{"compound": "P-3m1 ZrTe2(0001) on Fm-3m Li2S(111)", "method": "r2SCAN+rVV10 with HSE06 band edges", "remark": "this method failed a lab check: a barrier's change between two metals on one substrate", "electron injection barrier [eV]": 3.68, "hole injection barrier [eV]": 0.64}
{"compound": "Pt3Cu3In2", "space_group": "Pmmm", "method": "r2SCAN meta-GGA", "Bader partial charge averaged over Pt sites [e]": -0.74, "Bader partial charge averaged over Cu sites [e]": 0.17, "Bader partial charge averaged over In sites [e]": 0.84}